## Ca3Mg2RuO3 (P4/nmm)
r2SCAN+rVV10 results
magnetic moment: 0.00 μB per formula unit

## CsPF₆ (cesium hexafluorophosphate) (Pa3̄, no. 205)
r2SCAN0 results
magnetic moment: 0.00 μB per formula unit

## Cr2 Na1 O13 Ti6 (R3̄, no. 148)
PBE+U results
magnetic moment: 0.00 μB per formula unit

## S1 Se1 Y2 (R3m, no. 160)
PBEsol results
magnetic moment: 0.00 μB per formula unit

## RhPt2CuNi4 (I4/mmm)
PBEsol results
remark: another spin order may be lower
magnetic moment: 1.13 μB per formula unit

## Cu3 K2 P1 Se1 (R3m, no. 160)
HSE06 results
magnetic moment: 0.00 μB per formula unit

## KBa3GeCl3 (Pm-3m)
HSEsol results
magnetic moment: 0.00 μB per formula unit

## Ir5 Na1 Si2 Zr1 (P4/mmm, no. 123)
r2SCAN results
magnetic moment: 0.00 μB per formula unit

## Li3 O7 (Imm2, no. 44)
r2SCAN results
remark: the magnetic order is undecided
magnetic moment: 3.0 μB per formula unit

## Bi2In2Te5 (P-3m1)
rev-vdW-DF2 results
magnetic moment: 0.00 μB per formula unit

## Ga2Al2TiO8 (C2/m)
r2SCAN results
magnetic moment: 0.00 μB per formula unit

## ReO₃ (rhenium trioxide) (Pnna, no. 52)
PBE results
magnetic moment: 0.00 μB per formula unit

## Co1 Ga1 La1 (P4/nmm, no. 129)
r2SCAN results
magnetic moment: 0.00 μB per formula unit

## Dy1 O3 Sb1 (Pnma, no. 62)
r2SCAN results
remark: 4f moments left out
magnetic moment: 0.00 μB per formula unit

## H5 Zr3 (C2/m, no. 12)
r2SCAN results
magnetic moment: 0.00 μB per formula unit

## VO(OH)₂ (vanadyl hydroxide) (C2/c, no. 15)
r2SCAN+U+rVV10 results
remark: the magnetic order is undecided
magnetic moment: 1.00 μB per formula unit